Computed values

At the r²SCAN+rVV10 level, LiAg3TiSe4 (space group P-43m) shows an electric field gradient V<sub>zz</sub> at Li of 0.00 ×10²¹ V/m², an electric field gradient V<sub>zz</sub> at Ag of -3.43 ×10²¹ V/m², an EFG asymmetry parameter η at the Ag site of 0.00, an electric field gradient V<sub>zz</sub> at Ti of 0.00 ×10²¹ V/m², an electric field gradient V<sub>zz</sub> at Se of -3.32 ×10²¹ V/m² and an EFG asymmetry parameter η at the Se site of 0.00.
At the r2SCAN meta-GGA level, Hf<sub>6</sub>CrAl<sub>2</sub> (space group P-62m) shows an average partial charge on hafnium by Bader partitioning of 0.73 e, an average partial charge on chromium by Bader partitioning of -1.65 e and an average partial charge on aluminum by Bader partitioning of -1.36 e.
At the r²SCAN+SOC level, v<sub>Cu</sub><sup>0</sup> (site 2 of 2) in Pt<sub>2</sub>Cu<sub>3</sub> (space group C2/m) (30-atom supercell) shows an average DOS within approximately ±0.4 eV of the Fermi level of 0.601 states/eV per atom.
According to HISS, HfSnO<sub>4</sub> (space group Cmmm) has a calculated electronic band gap at the HISS level of 5.12 eV and a calculated excess of the smallest direct bandgap over the fundamental bandgap at the HISS level of 0.00 eV.
At the r2SCAN meta-GGA level, KNbO<sub>2</sub>F<sub>2</sub> (space group P2<sub>1</sub>/m) shows an energy offset between the first and second valence bands of 0.00 eV.
At the r²SCAN+rVV10 level, Y6Sn2SbTe3 (space group C2/m) shows an elastic modulus c<sub>46</sub> of -8.8 GPa.
At the r²SCAN+rVV10 level, Ba<sub>2</sub>Ag<sub>3</sub>BiSb<sub>4</sub> (space group P-4m2) shows a lightness in the CIE L*a*b* color space of 77, a color coordinate a* of -2, a color parameter b* of 1 and a CIE 1976 a,b chroma of 2.
According to r²SCAN+U, Ta<sub>3</sub>W(PO<sub>4</sub>)<sub>6</sub> (space group R3) has an energy above the convex hull of 0.0 meV per atom and a density of 4.43 g/cm³.
At the r²SCAN with HSE06 band edges level, a Nb<sub>3</sub>Lu gate electrode on a-Al<sub>2</sub>O<sub>3</sub> (remark: a learned potential made the glass; doubtful) shows a barrier height Φ<sub>Bp</sub> of 4.891 eV.
According to r2SCAN meta-GGA, Ba<sub>2</sub>ZnO<sub>3</sub> (space group C2/c) has a lattice thermal conductivity along the a axis at 300 K from the Boltzmann transport equation with r2SCAN of 1.82 W m⁻¹ K⁻¹, a κ<sub>lat</sub>,b (300 K, BTE, r2SCAN) of 1.85 W m⁻¹ K⁻¹, a c-axis lattice thermal conductivity at 300 K from the Boltzmann transport equation with r2SCAN of 2.15 W m⁻¹ K⁻¹, a r2SCAN BTE mean free path Λ<sub>50</sub> at 50% thermal conductivity accumulation at 300 K of 31.2 nm, an isotropic average of the lattice thermal conductivity tensor at 300 K without isotopic disorder (phonon Boltzmann equation, r2SCAN meta-GGA) of 1.94 W m⁻¹ K⁻¹ and a four-phonon scattering fraction for heat-carrying modes at 300 K from the Boltzmann transport equation with r2SCAN of 9.0 %.
According to PBEsol+U, LiMnVF<sub>6</sub> (space group P4<sub>2</sub>nm) has a frequency of the strongest IR mode of 458 1/cm, an integrated molar absorption coefficient of the strongest IR band of 956 km/mol, a combined IR intensity of all vibrational modes of 2959 km/mol and a maximum polar LO phonon wavenumber of 604 1/cm.
At the r²SCAN+U level, K<sub>2</sub>MnSi<sub>4</sub>O<sub>10</sub> (space group P-1) shows a net spin moment of 0.3 μB per atom.
According to r²SCAN+rVV10, W4Te7Se (space group P63mc) has a formation energy of -0.1 eV per atom.
According to r²SCAN+rVV10, InGaO<sub>3</sub> (0001) on a SrBiO<sub>3</sub> (011) substrate has a work of separation per unit area of 1.62 J/m², a shortest distance across the interface of 1.81 Å and an interface dipole (ID) of 1.12 eV.
At the r2SCAN meta-GGA level, BaMg<sub>2</sub>O<sub>3</sub> (space group Immm) shows an elastic modulus c<sub>11</sub> of 176 GPa, an elastic modulus c<sub>12</sub> of 108 GPa, an elastic modulus c<sub>13</sub> of 70.0 GPa, an elastic modulus c<sub>22</sub> of 217 GPa, an elastic modulus c<sub>23</sub> of 49.8 GPa and an elastic modulus c<sub>33</sub> of 206 GPa.
At the r²SCAN + SOC level, n-type carriers in CdInSbSe (space group R3m) (remark: The undoped crystal's own electrons and holes change the coefficient by 10 μV/K or more up to 10¹⁸ per cm³ at 300 K, up to 10¹⁹ at 600 K and up to 10¹⁹ at 900 K, and the second set's often at heavier doping and lower temperature too. Those values hang on the gap, and on giving electrons and holes the same relaxation time. r2SCAN usually makes a gap too narrow. HSE06 gives these bands a gap of 0.18 eV) shows a peak τ-scaled power factor σS²/τ at 300 K of 0.80 ×10¹⁰ W/(m K² s), a peak τ-scaled power factor σS²/τ at 600 K of 2.8 ×10¹⁰ W/(m K² s) and a peak τ-scaled power factor σS²/τ at 900 K of 5.6 ×10¹⁰ W/(m K² s).
At the r²SCAN+rVV10 level, Cs<sub>3</sub>RhBr<sub>6</sub> (space group C2/m) shows an energy above the convex hull of 61 meV per atom, a cohesive energy E<sub>c</sub> of 3.14 eV per atom and a density of 4.33 g/cm³.
According to r²SCAN+U, Mg<sub>10</sub>NbV<sub>5</sub>O<sub>16</sub> (space group Cm) has a volume per atom of 10 A^3/atom.
At the PBE0 level, cubic copper nitride shows a calculated lowest direct bandgap of 2.34 eV. When Cu3N (Pm-3m) is measured, the smallest direct gap is 1.79 eV (direct Tauc gap, N-rich film sputtered in pure N2 at 3.5 Pa, surface oxidised, transmission).
At the GGA-PBEsol level, Pt<sub>2</sub>FePd<sub>5</sub> (space group I4/mmm) shows a compression modulus of 223 GPa.
At the r²SCAN + SOC level, n-type carriers in BaCa<sub>4</sub>Te<sub>5</sub> (space group C2/m) shows a Seebeck coefficient at 300 K and a carrier concentration of 1e+18 cm⁻³ of -485 μV/K, a Seebeck coefficient at 300 K and a carrier concentration of 1e+19 cm⁻³ of -291 μV/K, a Seebeck coefficient at 300 K and a carrier concentration of 1e+20 cm⁻³ of -120 μV/K and a Seebeck coefficient at 300 K and a carrier concentration of 1e+21 cm⁻³ of -28 μV/K.
According to MS1, B<sub>2</sub>Al<sub>2</sub>NAsP<sub>2</sub> (space group C2) has a formation energy of -0.4 eV per atom.
According to HSE06 + SOC, Cd3Te2Se (space group Cc) has a S<sub>undoped</sub>(900 K) of -488 μV/K.
According to r2SCAN meta-GGA, Zr<sub>3</sub>RhIr<sub>2</sub>Al<sub>3</sub> (space group P-62m) has a first-neighbor distance r(Rh–Al) of 2.53 Å, a first-neighbor distance r(Ir–Al) of 2.71 Å and a first-neighbor distance r(Zr–Ir) of 2.79 Å.